Crystal, Symmetry, Case, Functional, Density of states within about 0.2 eV of the Fermi level [states/eV per atom]
Si5C2Ge3, R3m, at 6 GPa, PBEsol, 0.200
Mg3AuAg2, P4/mmm, -, r²SCAN-L, 0.296